Simulation summary

BaBiLiTe₃ in P2₁/m by HSE -> conventional cell volume 416.2 Å³, number of atoms in the cell 12, volume per atom 34.68 Å³